Simulation summary

Task: estimate the GW (G0W0@r²SCAN) result for β-chromium(III) phosphate (space group Cmcm).
Answer: calculated Eg (direct) 4.53 eV, calculated band gap in the presence of spin-orbit coupling 4.20 eV, quasiparticle residue at the top of the valence band 0.75 and QP weight at the CBM 0.72